Sr2Pd6BiSb in C2/m, #12 was studied in r²SCAN, where its average interband dielectric loss factor ε″ over the 800–2500 nm band equals 22.
Y3ScP4 in Cmmm, #65 was studied in r²SCAN, where its average interband dielectric loss factor ε″ over the 800–2500 nm band equals 6.8.
MgCu4Sb2 in P42/mnm, #136 was studied in r²SCAN, where its average interband dielectric loss factor ε″ over the 800–2500 nm band equals 23.
Ta2MoSi2 in P4/mbm, #127 was studied in r²SCAN, where its average interband dielectric loss factor ε″ over the 800–2500 nm band equals 52.
Nb14WIn in P4/mmm, #123 was studied in r²SCAN, where its average interband dielectric loss factor ε″ over the 800–2500 nm band equals 59.
Within r²SCAN, Ti2PdSi2 in C2/m, #12 is found to have an average interband dielectric loss factor ε″ over the 800–2500 nm band of 38.
HfVSb in I4/mmm, #139 was studied in r²SCAN, where its average interband dielectric loss factor ε″ over the 800–2500 nm band equals 31.
Within r²SCAN, Ca2Zn4Ga3Sn in P-4m2 is found to have an average interband dielectric loss factor ε″ over the 800–2500 nm band of 18.
Sc4HfSb5 in Immm, #71 was studied in r²SCAN+rVV10, where its average interband dielectric loss factor ε″ over the 800–2500 nm band equals 12.
Within r²SCAN+rVV10, LaMg8Sb6 in R-3, #148 is found to have an average interband dielectric loss factor ε″ over the 800–2500 nm band of 2.9.
Ca5Ge2P in Pbam was studied in r²SCAN, where its average interband dielectric loss factor ε″ over the 800–2500 nm band equals 1.9.
La3Rh2Sn7 in Cmmm, #65 was studied in r²SCAN, where its average interband dielectric loss factor ε″ over the 800–2500 nm band equals 28.
CaIn5O8 in F-43m was studied in r²SCAN, where its average interband dielectric loss factor ε″ over the 800–2500 nm band equals 1.1.
Within r²SCAN, Sc2Rh3Si in P63/mmc, #194 is found to have an average interband dielectric loss factor ε″ over the 800–2500 nm band of 41.
Y2Rh4Ge3 in Cmce, #64 was studied in r²SCAN, where its average interband dielectric loss factor ε″ over the 800–2500 nm band equals 38.
Ru4IrGa5 in P4/mmm was studied in r²SCAN, where its average interband dielectric loss factor ε″ over the 800–2500 nm band equals 9.8.